Compound; Symmetry; Case; Theory; Remark; Result
PdSO4 (palladous sulfate); C2/c; cobalt replacing palladium, in the growth that favours it most; r²SCAN with HSE06 band edges; further charges may be stable; "E_f(q = 0, E_F = E_VBM) 0.53 eV; E_f(q = -1, E_F = E_VBM) 4.47 eV"
alpha-magnesium pyrovanadate; P2_1/c; vacant vanadium site, site 4e at 0.36 0.74 0.03, in the growth that favours it most; r²SCAN with HSE06 band edges; further charges may be stable; "E_f(q = -3, E_F = E_VBM) 15.99 eV; E_f(q = -4, E_F = E_VBM) 21.14 eV; E_f(q = -5, E_F = E_VBM) 25.19 eV"
Mg5ZnO6; C2/m; Zn on Mg's site, site 4g at 0 0.33 0, in the growth that favours it most; r²SCAN with HSE06 band edges; -; E_f(q = 0, E_F = E_VBM) 0.28 eV
CuBeGaSe3; Cm; magnesium replacing gallium, in the growth that favours it most; r²SCAN with HSE06 band edges; -; "E_f(q = 0, E_F = E_VBM) 0.57 eV; E_f(q = -1, E_F = E_VBM) 0.69 eV"
Ag2CdSnS4; Pc; fluorine replacing sulfur, site 2a at 0.14 0.33 0.26, in the growth that favours it most; r²SCAN+rVV10 with HSE06 band edges; -; "E_f(q = +1, E_F = E_VBM) 0.21 eV; E_f(q = -1, E_F = E_VBM) 2.60 eV"
Sn2P2Se6 (tin hexaselenohypodiphosphate); P2_1/c; fluorine replacing selenium, site 4e at 0.1 0.19 0.94, in the growth that favours it most; r²SCAN+rVV10 with HSE06 band edges; further charges may be stable; "E_f(q = +1, E_F = E_VBM) -0.03 eV; E_f(q = -1, E_F = E_VBM) 1.66 eV"
hexagonal GST-124; R-3m; vacant tellurium site, site 6c at 0 0 0.13, in the growth that favours it most; r²SCAN+rVV10 with HSE06 band edges; further charges may be stable; "E_f(q = +2, E_F = E_VBM) 1.38 eV; E_f(q = +1, E_F = E_VBM) 1.55 eV; E_f(q = 0, E_F = E_VBM) 1.57 eV"
CsErZnSe3; Cmcm; vacant erbium site, in the growth that favours it most; r²SCAN+rVV10 with HSE06 band edges; further charges may be stable; "E_f(q = +3, E_F = E_VBM) 2.18 eV; E_f(q = +2, E_F = E_VBM) 1.82 eV; E_f(q = +1, E_F = E_VBM) 1.67 eV; E_f(q = 0, E_F = E_VBM) 2.41 eV; E_f(q = -1, E_F = E_VBM) 3.11 eV; E_f(q = -2, E_F = E_VBM) 4.12 eV"
ordered CuIn0.5Ga0.5TeSe; C2; vacant indium site, in the growth that favours it most; r²SCAN+rVV10 with HSE06 band edges; -; "E_f(q = +1, E_F = E_VBM) 2.55 eV; E_f(q = 0, E_F = E_VBM) 2.13 eV; E_f(q = -1, E_F = E_VBM) 2.16 eV; E_f(q = -2, E_F = E_VBM) 2.46 eV; E_f(q = -3, E_F = E_VBM) 3.11 eV"
Na2PdO2; Immm; hydrogen interstitial, in the growth that favours it most; r²SCAN with HSE06 band edges; -; "E_f(q = +1, E_F = E_VBM) 0.58 eV; E_f(q = 0, E_F = E_VBM) 2.25 eV; E_f(q = -1, E_F = E_VBM) 4.28 eV"
Sc11Nb3O24; P1; F on O's site, site 1a at 0.52 0.74 0.28, in the growth that favours it most; r²SCAN with HSE06 band edges; further charges may be stable; E_f(q = +1, E_F = E_VBM) -3.42 eV
chalcopyrite zinc silicon diphosphide; -; phosphorus interstitial, in the growth that favours it most; r²SCAN with HSE06 band edges; -; "E_f(q = +3, E_F = E_VBM) 2.86 eV; E_f(q = +2, E_F = E_VBM) 2.40 eV; E_f(q = +1, E_F = E_VBM) 2.56 eV; E_f(q = 0, E_F = E_VBM) 3.51 eV; E_f(q = -1, E_F = E_VBM) 4.86 eV"
Bi2S6O21; P-1; vacant oxygen site, site 2i at 0.27 0.72 0.44, in the growth that favours it most; r²SCAN+rVV10 with HSE06 band edges; further charges may be stable; "E_f(q = +2, E_F = E_VBM) -2.90 eV; E_f(q = +1, E_F = E_VBM) -0.69 eV; E_f(q = 0, E_F = E_VBM) 0.73 eV"
SrCaSn; Pnma; Sr on Ca's site, in the growth that favours it most; r²SCAN with HSE06 band edges; -; E_f(q = 0, E_F = E_VBM) 0.06 eV
BaSn2O2(OH)2; P2_1/m; sulfur replacing oxygen, site 2e at 0.79 0.25 0.71, in equilibrium with the phases into which the crystal would decompose; r²SCAN+rVV10 with HSE06 band edges; further charges may be stable; E_f(q = 0, E_F = E_VBM) 0.78 eV
Cu2ZnSiSe2S2; C2; vacant selenium site, in the growth that favours it most; r²SCAN with HSE06 band edges; -; "E_f(q = +2, E_F = E_VBM) 1.67 eV; E_f(q = +1, E_F = E_VBM) 2.40 eV; E_f(q = 0, E_F = E_VBM) 2.26 eV; E_f(q = -1, E_F = E_VBM) 3.42 eV; E_f(q = -2, E_F = E_VBM) 5.12 eV; E_f(q = -3, E_F = E_VBM) 7.99 eV"
ordered Hg0.5Zn0.5S; P-4m2; lithium replacing zinc, in the growth that favours it most; r²SCAN with HSE06 band edges; further charges may be stable; "E_f(q = +1, E_F = E_VBM) 0.80 eV; E_f(q = -1, E_F = E_VBM) 0.95 eV"
Pb2(SO4)F2 (lead fluoride sulfate); C2/c; oxygen on the fluorine site, in the growth that favours it most; r²SCAN with HSE06 band edges; -; "E_f(q = +1, E_F = E_VBM) 0.87 eV; E_f(q = 0, E_F = E_VBM) 1.39 eV; E_f(q = -1, E_F = E_VBM) 2.35 eV"
Cu2O (red copper oxide); Pn-3m; magnesium replacing copper, in the growth that favours it most; r²SCAN with HSE06 band edges; further charges may be stable; "E_f(q = +1, E_F = E_VBM) 1.56 eV; E_f(q = 0, E_F = E_VBM) 3.44 eV"
BaSr2AlO4F; I4/mcm; potassium replacing barium, in the growth that favours it most; r²SCAN with HSE06 band edges; further charges may be stable; "E_f(q = 0, E_F = E_VBM) 0.88 eV; E_f(q = -1, E_F = E_VBM) 1.97 eV"
Zn3BeTe4; I-42m; N on Te's site, in the growth that favours it most; r²SCAN+rVV10 with HSE06 band edges; -; "E_f(q = 0, E_F = E_VBM) 3.97 eV; E_f(q = -1, E_F = E_VBM) 4.04 eV"
chalcopyrite copper indium selenide; -; tin replacing indium, in the growth that favours it most; r²SCAN with HSE06 band edges; further charges may be stable; "E_f(q = +1, E_F = E_VBM) -0.22 eV; E_f(q = 0, E_F = E_VBM) 0.53 eV"
CaZnOS (calcium zinc oxysulfide); P6_3mc; oxygen on the sulfur site, in the growth that favours it most; r²SCAN with HSE06 band edges; -; "E_f(q = -1, E_F = E_VBM) 4.61 eV; E_f(q = -2, E_F = E_VBM) 7.90 eV"
Sr2TiO(PO4)2; Cc; vacant titanium site, in the growth that favours it most; r²SCAN with HSE06 band edges; -; "E_f(q = +2, E_F = E_VBM) 2.96 eV; E_f(q = +1, E_F = E_VBM) 3.64 eV; E_f(q = -1, E_F = E_VBM) 7.96 eV; E_f(q = -3, E_F = E_VBM) 12.81 eV; E_f(q = -4, E_F = E_VBM) 14.62 eV"